Cl incorporated on the O sublattice (4-fold site) in BiCuCaBaO₅ (P4mm, no. 99) (1 out of 20) was studied in GGA-PBEsol, where its DOS within ~0.4 eV of EF equals 0.220 states/eV per atom and its max. atomic spin moment ms equals 0.000 Bohr magnetons.

Within OFR2, AuCa (Cmcm, no. 63) is found to have a DOS within ~0.4 eV of EF of 0.510 states/eV per atom.

InGaAl2Sb4 (P222) was studied in OFR2, where its DOS within ~0.4 eV of EF equals 0.378 states/eV per atom.

Within HSE, Sr substituting for Y in YRhAu2 (P4/mmm) (1 in 8) (remark: doubtful) is found to have a DOS within ~0.4 eV of EF of 0.107 states/eV per atom.

Within GGA-PBEsol, a neutral Zn self-interstitial in Zn₃Co₂Sc₃ (P6̄2m, no. 189) (supercell size: 24 atoms) is found to have a DOS within ~0.4 eV of EF of 0.765 states/eV per atom.

A neutral Al-on-Cu antisite in IrCu2Al9 (P4/mmm) (48-atom cell) was studied in r2SCAN+SOC, where its DOS within ~0.4 eV of EF equals 0.334 states/eV per atom.

Within GGA-PBEsol, a neutral vacancy on the In sublattice in InPd₆Mn (P4/mmm, no. 123) (supercell size: 32 atoms) is found to have a DOS within ~0.4 eV of EF of 0.936 states/eV per atom, a spin polarisation near the Fermi level of 4.27 %, a total spin moment ms of the cell of 17.48 Bohr magnetons and a max. atomic spin moment ms of 3.905 Bohr magnetons.

Within HSE, a neutral vacancy on the Mn sublattice (site 3 of 4) in InMn₇N₂ (P4/mmm, no. 123) (supercell size: 40 atoms) is found to have a DOS within ~0.4 eV of EF of 0.376 states/eV per atom, a spin polarisation near the Fermi level of -46.66 %, a total spin moment ms of the cell of 100.7 Bohr magnetons and a max. atomic spin moment ms of 3.980 Bohr magnetons.

Within GGA-PBEsol, a neutral vacancy on the Ge sublattice (site 1 of 6) in Ge₆SiC (P1, no. 1) (supercell size: 32 atoms) is found to have a DOS within ~0.4 eV of EF of 0.217 states/eV per atom.

Within GGA-PBEsol, RhTiAs (Pnma, no. 62) (remark: doubtful: the average over energy may be far from the value at the Fermi level itself, and can even change the other way) is found to have a DOS within ~0.4 eV of EF of 0.465 states/eV per atom.

Within r²SCAN, NbMoTi2O8 (C222) (-4.5% biaxial strain in the (001) plane) (remark: doubtful: the average over energy may be far from the value at the Fermi level itself, and can even change the other way) is found to have a DOS within ~0.4 eV of EF of 0.223 states/eV per atom.

palladium diselenide (C2/m, no. 12) was studied in r²SCAN, where its DOS within ~0.4 eV of EF equals 0.372 states/eV per atom.

Within TM, Pt₃O₈ (R3̄, no. 148) is found to have a DOS within ~0.4 eV of EF of 0.636 states/eV per atom.

Al₅NiAgBa (C2/m, no. 12) (+1.5% uniaxial deformation along [010], cell otherwise fixed) was studied in GGA-PBEsol, where its DOS within ~0.4 eV of EF equals 0.326 states/eV per atom, its total energy per atom referenced to zero strain equals 1.614 meV atom⁻¹ and its axial stress under uniaxial loading (tensile positive) equals 1.837 GPa.

As substituting for Se (site 2 of 4) in TaWSe2Te2 (P3m1) (1 in 12) was studied in optB88-vdW, where its DOS within ~0.4 eV of EF equals 0.408 states/eV per atom.

Within WC, CdCu₂GeS₂Te₂ (Ama2, no. 40) (+0.8% biaxial strain parallel to (100)) is found to have a DOS within ~0.4 eV of EF of 0.154 states/eV per atom.